[r2SCAN] La3RuPb in No. 194: energy above competing phases = -18 meV/atom, states at Fermi level = 0.55 per eV per atom
[r²SCAN+rVV10] Tl2Se2S in No. 36 (remark: with spin-orbit coupling): energy above competing phases = 75 meV/atom